Calculated properties

MACE-MPA-0 (machine-learned potential) run on tetragonal CaCd₂GeSi [I4mm] finished: unit cell volume = 222.6 Å³, number of atoms in the cell = 10